| formula | symmetry | system | functional | remark | result |
|---|---|---|---|---|---|
| LaAgSnTe3 | No. 11 | hole transport | HSE06 with spin–orbit coupling | - | S (900 K, doping 1e+18 cm⁻³) 539 μV K⁻¹; S (900 K, doping 1e+19 cm⁻³) 350 μV K⁻¹; S (900 K, doping 1e+20 cm⁻³) 173 μV K⁻¹; S (900 K, doping 1e+21 cm⁻³) 65 μV K⁻¹ |
| Ag2InGaO4 | No. 164 | hole transport | HSE06 with spin–orbit coupling | - | S (900 K, doping 1e+18 cm⁻³) 848 μV K⁻¹; S (900 K, doping 1e+19 cm⁻³) 650 μV K⁻¹; S (900 K, doping 1e+20 cm⁻³) 451 μV K⁻¹; S (900 K, doping 1e+21 cm⁻³) 251 μV K⁻¹ |
| 6H-cadmium diiodide | No. 164 | CB electrons | HSE06 with spin–orbit coupling | - | S (900 K, doping 1e+18 cm⁻³) -656 μV K⁻¹; S (900 K, doping 1e+19 cm⁻³) -458 μV K⁻¹; S (900 K, doping 1e+20 cm⁻³) -264 μV K⁻¹; S (900 K, doping 1e+21 cm⁻³) -101 μV K⁻¹ |
| Zr4O5N2 | I4cm | electrons | r²SCAN with spin–orbit coupling | - | S (900 K, doping 1e+18 cm⁻³) -616 μV K⁻¹; S (900 K, doping 1e+19 cm⁻³) -418 μV K⁻¹; S (900 K, doping 1e+20 cm⁻³) -226 μV K⁻¹; S (900 K, doping 1e+21 cm⁻³) -71 μV K⁻¹ |
| BaSr3Ca2Mo2O12 | No. 160 | hole transport | HSE06 with spin–orbit coupling | - | S (900 K, doping 1e+18 cm⁻³) 838 μV K⁻¹; S (900 K, doping 1e+19 cm⁻³) 639 μV K⁻¹; S (900 K, doping 1e+20 cm⁻³) 441 μV K⁻¹; S (900 K, doping 1e+21 cm⁻³) 243 μV K⁻¹ |
| guanidinium tribromocadmate (CdCN3H6Br3) | No. 15 | CB electrons | r²SCAN with spin–orbit coupling | - | S (900 K, doping 1e+18 cm⁻³) -545 μV K⁻¹; S (900 K, doping 1e+19 cm⁻³) -348 μV K⁻¹; S (900 K, doping 1e+20 cm⁻³) -166 μV K⁻¹ |
| BiInO4 | No. 13 | CB electrons | r²SCAN with spin–orbit coupling | The undoped crystal's own electrons and holes change the coefficient by 10 μV/K or more up to 10¹⁹ per cm³ at 600 K and up to 10¹⁹ at 900 K, and the second set's often at heavier doping and lower temperature too. Those values hang on the gap, and on giving electrons and holes the same relaxation time. r2SCAN usually makes a gap too narrow. HSE06 gives these bands a gap of 1.16 eV | S (900 K, doping 1e+18 cm⁻³) -129 μV K⁻¹; S (900 K, doping 1e+19 cm⁻³) -126 μV K⁻¹; S (900 K, doping 1e+20 cm⁻³) -76 μV K⁻¹ |
| Ca4MgSe5 | No. 166 | hole transport | r²SCAN with spin–orbit coupling | - | S (900 K, doping 1e+18 cm⁻³) 635 μV K⁻¹; S (900 K, doping 1e+19 cm⁻³) 437 μV K⁻¹; S (900 K, doping 1e+20 cm⁻³) 246 μV K⁻¹; S (900 K, doping 1e+21 cm⁻³) 104 μV K⁻¹ |
| AgMg2AlS4 | No. 121 | hole transport | HSE06 with spin–orbit coupling | - | S (900 K, doping 1e+18 cm⁻³) 816 μV K⁻¹; S (900 K, doping 1e+19 cm⁻³) 618 μV K⁻¹; S (900 K, doping 1e+20 cm⁻³) 420 μV K⁻¹; S (900 K, doping 1e+21 cm⁻³) 223 μV K⁻¹ |
| K2AgAs | No. 63 | CB electrons | r²SCAN with spin–orbit coupling | - | S (900 K, doping 1e+18 cm⁻³) -581 μV K⁻¹; S (900 K, doping 1e+19 cm⁻³) -385 μV K⁻¹; S (900 K, doping 1e+20 cm⁻³) -205 μV K⁻¹; S (900 K, doping 1e+21 cm⁻³) -99 μV K⁻¹ |
| GaOF | No. 92 | hole transport | r²SCAN with spin–orbit coupling | - | S (900 K, doping 1e+18 cm⁻³) 815 μV K⁻¹; S (900 K, doping 1e+19 cm⁻³) 616 μV K⁻¹; S (900 K, doping 1e+20 cm⁻³) 419 μV K⁻¹; S (900 K, doping 1e+21 cm⁻³) 226 μV K⁻¹ |
| YBiO3 | No. 62 | hole transport | r²SCAN with spin–orbit coupling | - | S (900 K, doping 1e+18 cm⁻³) 712 μV K⁻¹; S (900 K, doping 1e+19 cm⁻³) 514 μV K⁻¹; S (900 K, doping 1e+20 cm⁻³) 319 μV K⁻¹; S (900 K, doping 1e+21 cm⁻³) 145 μV K⁻¹ |
| YScWO6 | No. 163 | hole transport | r²SCAN with spin–orbit coupling | - | S (900 K, doping 1e+18 cm⁻³) 882 μV K⁻¹; S (900 K, doping 1e+19 cm⁻³) 683 μV K⁻¹; S (900 K, doping 1e+20 cm⁻³) 485 μV K⁻¹; S (900 K, doping 1e+21 cm⁻³) 286 μV K⁻¹ |
| Ba2Ge5N8 | No. 31 | CB electrons | r²SCAN with spin–orbit coupling | - | S (900 K, doping 1e+18 cm⁻³) -482 μV K⁻¹; S (900 K, doping 1e+19 cm⁻³) -288 μV K⁻¹; S (900 K, doping 1e+20 cm⁻³) -121 μV K⁻¹ |
| magnesium metaborate (MgB2O4) | No. 15 | CB electrons | r²SCAN with spin–orbit coupling | - | S (900 K, doping 1e+18 cm⁻³) -570 μV K⁻¹; S (900 K, doping 1e+19 cm⁻³) -373 μV K⁻¹; S (900 K, doping 1e+20 cm⁻³) -187 μV K⁻¹ |
| Pd2As | No. 36 | CB electrons | r²SCAN with spin–orbit coupling | The undoped crystal's own electrons and holes change the coefficient by 10 μV/K or more up to 10²¹ per cm³ at 300 K, up to 10²¹ at 600 K and up to 10²¹ at 900 K, and the second set's often at heavier doping and lower temperature too. Those values hang on the overlap, and on giving electrons and holes the same relaxation time. r2SCAN can close a real gap. HSE06 gives these bands no gap | S (900 K, doping 1e+18 cm⁻³) 0 μV K⁻¹; S (900 K, doping 1e+19 cm⁻³) 0 μV K⁻¹; S (900 K, doping 1e+20 cm⁻³) 0 μV K⁻¹; S (900 K, doping 1e+21 cm⁻³) -4 μV K⁻¹ |
| Sr2Mg(BO3)2 | No. 166 | hole transport | HSE06 with spin–orbit coupling | - | S (900 K, doping 1e+18 cm⁻³) 697 μV K⁻¹; S (900 K, doping 1e+19 cm⁻³) 499 μV K⁻¹; S (900 K, doping 1e+20 cm⁻³) 304 μV K⁻¹; S (900 K, doping 1e+21 cm⁻³) 132 μV K⁻¹ |
| Rb2SiS3 | No. 12 | hole transport | HSE06 with spin–orbit coupling | - | S (900 K, doping 1e+18 cm⁻³) 800 μV K⁻¹; S (900 K, doping 1e+19 cm⁻³) 601 μV K⁻¹; S (900 K, doping 1e+20 cm⁻³) 403 μV K⁻¹; S (900 K, doping 1e+21 cm⁻³) 208 μV K⁻¹ |
| orthorhombic bismuth tungsten oxide | No. 29 | CB electrons | HSE06 with spin–orbit coupling | - | S (900 K, doping 1e+18 cm⁻³) -666 μV K⁻¹; S (900 K, doping 1e+19 cm⁻³) -467 μV K⁻¹; S (900 K, doping 1e+20 cm⁻³) -272 μV K⁻¹; S (900 K, doping 1e+21 cm⁻³) -93 μV K⁻¹ |
| half-Heusler MgCuBi | No. 216 | hole transport | HSE06 with spin–orbit coupling | - | S (900 K, doping 1e+18 cm⁻³) -8 μV K⁻¹; S (900 K, doping 1e+19 cm⁻³) -8 μV K⁻¹; S (900 K, doping 1e+20 cm⁻³) -7 μV K⁻¹; S (900 K, doping 1e+21 cm⁻³) -1 μV K⁻¹ |
| CuGa3As2Se2 | No. 115 | CB electrons | r²SCAN with spin–orbit coupling | The undoped crystal's own electrons and holes change the coefficient by 10 μV/K or more up to 10¹⁸ per cm³ at 600 K and up to 10¹⁹ at 900 K, and the second set's often at heavier doping and lower temperature too. Those values hang on the gap, and on giving electrons and holes the same relaxation time. r2SCAN usually makes a gap too narrow. HSE06 gives these bands a gap of 0.91 eV | S (900 K, doping 1e+18 cm⁻³) -155 μV K⁻¹; S (900 K, doping 1e+19 cm⁻³) -168 μV K⁻¹; S (900 K, doping 1e+20 cm⁻³) -131 μV K⁻¹ |
| zinc carbazate (ZnC2O4N4H6) | No. 7 | hole transport | HSE06 with spin–orbit coupling | - | S (900 K, doping 1e+18 cm⁻³) 800 μV K⁻¹; S (900 K, doping 1e+19 cm⁻³) 602 μV K⁻¹; S (900 K, doping 1e+20 cm⁻³) 404 μV K⁻¹; S (900 K, doping 1e+21 cm⁻³) 207 μV K⁻¹ |
| Zr2Pd2InBi | No. 122 | CB electrons | HSE06 with spin–orbit coupling | - | S (900 K, doping 1e+18 cm⁻³) -172 μV K⁻¹; S (900 K, doping 1e+19 cm⁻³) -316 μV K⁻¹; S (900 K, doping 1e+20 cm⁻³) -278 μV K⁻¹; S (900 K, doping 1e+21 cm⁻³) -110 μV K⁻¹ |
| cubic perovskite rubidium lead trifluoride | No. 221 | CB electrons | r²SCAN with spin–orbit coupling | - | S (900 K, doping 1e+18 cm⁻³) -534 μV K⁻¹; S (900 K, doping 1e+19 cm⁻³) -338 μV K⁻¹; S (900 K, doping 1e+20 cm⁻³) -160 μV K⁻¹ |